A (010) slab of KSnH (space group P21/m) (13.7 Å slab) was studied in PBEsol, where its surface ionization energy equals 2.88 eV.
type-I clathrate Ba4Au3Si20 was studied in r2SCAN, where its bulk modulus equals 85 GPa.
KCd(CO3)F (space group P-6c2) was studied in r2SCAN, where its mean phonon frequency (K) equals 121 cm-1, its mean phonon frequency (Cd) equals 127 cm-1, its mean phonon frequency (C) equals 1004 cm-1, its mean phonon frequency (O) equals 495 cm-1 and its mean phonon frequency (F) equals 200 cm-1.
Sr2MnTiO6 (space group Fm-3m) was studied in r2SCAN+U, where its rms displacement along one axis at 0 K (Sr) equals 0.039 Å, its rms displacement along one axis at 0 K (Mn) equals 0.033 Å, its rms displacement along one axis at 0 K (Ti) equals 0.037 Å and its rms displacement along one axis at 0 K (O) equals 0.057 Å.
Within HSE06, the S_N–S_N center in AlN is found to have a net spin moment (charge +2) of 0 μB, a net spin moment (charge +1) of 1 μB, a net spin moment (charge 0) of 0 μB and a net spin moment (charge -1) of 1 μB.
Y4GeSbTe2 (space group P2/m) was studied in r2SCAN+rVV10, where its shear modulus equals 42.3 GPa, its Young's modulus equals 105 GPa, its Poisson ratio equals 0.24, its density equals 5.88 g/cm³, its hydrostatic bulk modulus equals 66.3 GPa and its universal anisotropy index equals 0.87.
V5CrGe2 (space group P-4m2) was studied in r2SCAN, where its elastic constant (C11) equals 308 GPa, its elastic constant (C12) equals 108 GPa, its elastic constant (C13) equals 93.2 GPa, its elastic constant (C33) equals 366 GPa, its elastic constant (C44) equals 85.3 GPa and its elastic constant (C66) equals 86.0 GPa.
Cs3Rb3VBr8 (space group R-3m) was studied in r2SCAN+U+rVV10 shifted to the HSE06 gap, where its refractive index at long wavelengths equals 1.61, its electronic permittivity equals 2.60, its refractive index at 589 nm equals 1.64, its birefringence at long wavelengths equals 0.007, its birefringence at 589 nm equals 0.008 and its Abbe number equals 36.
Within AM05, PtCu2Al2 (space group P3m1) is found to have a calculated band gap of 0.00 eV.
Within r2SCAN, VSnSb (space group Fddd) is found to have an electrons per atom (filled shells, V 3d) of 4.1, a band centre from the Fermi level (filled shells, V 3d) of -1.77 eV, an electrons per atom (filled shells, Sn 5s) of 1.5, a band centre from the Fermi level (filled shells, Sn 5s) of -7.27 eV, an electrons per atom (filled shells, Sn 5p) of 2.7 and a band centre from the Fermi level (filled shells, Sn 5p) of -3.35 eV.
Within r2SCAN+rVV10 with HSE06 band edges, Fm-3m K2Se(110) on I-42d CuBS2(101) is found to have a valence offset (film less substrate) of -0.31 eV and a conduction offset (film less substrate) of -0.08 eV.
Within r2SCAN with HSE06 band edges, Te_Zn in ordered ZnTe0.5S0.5 (space group Cm) (2a site, fractional coordinates 0.23, 0, 0.75, growth limit where the defect forms most readily) is found to have a formation energy with Fermi level in mid gap of 2.30 eV.
Mg10Si3O14(OH)4 (space group Pnn2) was studied in HSE06, where its formation energy equals -2.57 eV/atom. As measured, Mg10Si3O14(OH)4 (superhydrous B, Pnnm) has a formation enthalpy of -9328 kJ/mol (298 K, drop-solution calorimetry).
SrIn12Bi6 (space group R-3) was studied in r2SCAN+rVV10, where its states at the Fermi level per eV per atom of its element (Sr 4d) equals 0.41, its states at the Fermi level per eV per atom of its element (In 5s) equals 0.11, its states at the Fermi level per eV per atom of its element (In 5p) equals 0.29, its states at the Fermi level per eV per atom of its element (Bi 6s) equals 0.033 and its states at the Fermi level per eV per atom of its element (Bi 6p) equals 0.54.
Within r2SCAN+rVV10, PdTe2Se4 (space group Cmmm) is found to have a permittivity at 633 nm (ε1) of -18 and a permittivity at 633 nm (ε2) of 14.
Y2Cu3Al5 (space group Ibam) was studied in r2SCAN, where its mean interband ε2 from 800 to 2500 nm equals 32.